hexagonal Pa-Pt compound PaPt₃ [P6₃/mmc, hexagonal] was studied in r²SCAN, where its imaginary part of the dielectric constant due to interband transitions at 0.5 eV equals 12, its imaginary part of the dielectric constant due to interband transitions at 0.75 eV equals 15, its imaginary part of the dielectric constant due to interband transitions at 1 eV equals 15, its imaginary part of the dielectric constant due to interband transitions at 1.25 eV equals 22, its imaginary part of the dielectric constant due to interband transitions at 1.5 eV equals 27 and its imaginary part of the dielectric constant due to interband transitions at 2 eV equals 19.
Within r²SCAN, orthorhombic calcium gallium germanide (Ca₂GaGe₃) [Fmmm, orthorhombic] is found to have a spectral position of the reflectivity minimum of 590 nm and a reflectivity at the dip wavelength of 42 %.
Within r²SCAN, monoclinic AgCO₃ [C2/c, monoclinic] is found to have an E_f of -0.92 eV per atom.
monoclinic Mn₂O(PO₄) [C2/c, monoclinic] was studied in r2SCAN+U, where its average volume per atom equals 11.6 Å3/atom.
Within PBEsol, cubic potassium sodium manganese hydride (KNaMnH₆) [F4̄3m, cubic] is found to have a bulk modulus B of 18 GPa.
VCoSi on InAlP2(001) was studied in r²SCAN, where its interface energy E_int equals 1.47 J/m2.
A W-on-Nb substitution in monoclinic indium niobium oxide (InNbO₄) [C2/m, monoclinic] was studied in r2SCAN with HSE06 band edges (remark: further charges may be stable), where its PL band width W(300 K) for hole capture by the 0 state equals 0.65 eV.
Within r2SCAN+rVV10, a Ta-on-Cr substitution in orthorhombic chromium fluoride (CrF₅) [Pbcm, orthorhombic] (1 of 4 replaced) is found to have a M_tot per cell of 3 μ_B and a maximum local spin moment of 0.879 μ_B.